Simulation summary

Q: What does r2SCAN meta-GGA give for ordered Hf0.5Zr0.5C (space group P4/mmm)?
A: The worst-axis ρ_0λ is 34.3 ×10⁻¹⁶ Ω m².

Q: What does r2SCAN meta-GGA give for Au4La3Y3 (space group Amm2)?
A: The worst-axis ρ_0λ is 41.9 ×10⁻¹⁶ Ω m² and the charge-current spin polarization P_j is -6 %.

Q: What does r2SCAN meta-GGA give for Al5Ru (space group I4/mcm)?
A: The worst-axis ρ_0λ is 18.9 ×10⁻¹⁶ Ω m².

Q: What does r2SCAN meta-GGA give for Pd2AuAl2 (space group P4/mbm)?
A: The worst-axis ρ_0λ is 16.5 ×10⁻¹⁶ Ω m².

Task: estimate the r2SCAN meta-GGA result for Ag6Zn5 (space group C2/m).
Answer: worst-axis ρ_0λ 15.4 ×10⁻¹⁶ Ω m²

Q: What does r2SCAN meta-GGA give for Hf11N12 (space group P-1)?
A: The worst-axis ρ_0λ is 22.3 ×10⁻¹⁶ Ω m².

Task: estimate the r2SCAN meta-GGA result for As3Hf2Ti (space group P-3m1).
Answer: worst-axis ρ_0λ 20.9 ×10⁻¹⁶ Ω m²

Q: What does r2SCAN meta-GGA give for Ge2PdSr2 (space group C2/m)?
A: The worst-axis ρ_0λ is 108 ×10⁻¹⁶ Ω m².

Q: What does r2SCAN meta-GGA give for Ga6IrSr (space group P4/mmm)?
A: The worst-axis ρ_0λ is 25.1 ×10⁻¹⁶ Ω m².

Q: What does r2SCAN meta-GGA give for C2FeMnSc (space group I-4m2)?
A: The worst-axis ρ_0λ is 15.6 ×10⁻¹⁶ Ω m² and the charge-current spin polarization P_j is 25 %.

Task: estimate the r2SCAN meta-GGA result for Al10HfRu2 (space group Cmcm).
Answer: worst-axis ρ_0λ 53.2 ×10⁻¹⁶ Ω m²

Task: estimate the r2SCAN meta-GGA result for BaCu2Zn9 (space group I41/amd).
Answer: worst-axis ρ_0λ 30.3 ×10⁻¹⁶ Ω m²

Task: estimate the r2SCAN meta-GGA result for Hf2PdPt3 (space group Pmc21).
Answer: worst-axis ρ_0λ 47.0 ×10⁻¹⁶ Ω m²

Task: estimate the r2SCAN meta-GGA result for AuNb2Ta3 (space group P4/mmm).
Answer: worst-axis ρ_0λ 17.7 ×10⁻¹⁶ Ω m²

Q: What does r2SCAN+rVV10 give for As5AuLa6 (space group C2/m)?
A: The worst-axis ρ_0λ is 58.1 ×10⁻¹⁶ Ω m².

Task: estimate the r2SCAN meta-GGA result for PdZnZr2 (space group P4/mmm).
Answer: worst-axis ρ_0λ 13.6 ×10⁻¹⁶ Ω m²

Q: What does r2SCAN meta-GGA give for RuSb2Y (space group P4/nmm)?
A: The worst-axis ρ_0λ is 42.2 ×10⁻¹⁶ Ω m².

Task: estimate the r2SCAN meta-GGA result for F11Hf2Sr (space group Ibam).
Answer: worst-axis ρ_0λ 151 ×10⁻¹⁶ Ω m² and charge-current spin polarization P_j -100 %

Task: estimate the r2SCAN meta-GGA result for Ag2Au8Ge (space group P4/mmm).
Answer: worst-axis ρ_0λ 11.3 ×10⁻¹⁶ Ω m²

Q: What does r2SCAN meta-GGA give for Y2MnC4 (space group P-1)?
A: The worst-axis ρ_0λ is 50.2 ×10⁻¹⁶ Ω m².

Task: estimate the r2SCAN meta-GGA result for Hf4ZnGe (space group P4/mcc).
Answer: worst-axis ρ_0λ 21.6 ×10⁻¹⁶ Ω m²

Task: estimate the r2SCAN meta-GGA result for CuSiY (space group P-6m2).
Answer: worst-axis ρ_0λ 16.7 ×10⁻¹⁶ Ω m²

Task: estimate the r2SCAN meta-GGA result for HfVGe (space group I4/mmm).
Answer: worst-axis ρ_0λ 81.7 ×10⁻¹⁶ Ω m²

Task: estimate the r2SCAN meta-GGA result for Co7W (space group P-6m2).
Answer: worst-axis ρ_0λ 15.2 ×10⁻¹⁶ Ω m² and charge-current spin polarization P_j 1 %